Calculated properties

According to r2SCAN, CeWO5 in C2/c has a unit-cell volume of 394.2 Å³, a number of atoms in the cell of 28 and a volume per atom of 14.08 Å³.
At the r2SCAN+rVV10 level, Zr₂Se₃S in #164 shows a volume of the conventional unit cell of 300.0 Å³ and a number of atoms in the cell of 12.
At the PBE+D3(BJ) level, TaWS₃Se in #156 shows a volume of the conventional unit cell of 112.4 Å³ and a number of formula units Z of 1.
At the r2SCAN level, Mn₇Ni₄Al₅ in #215 shows a unit cell volume (16 atoms) of 206.4 Å³ and a volume per atom of 12.90 Å³.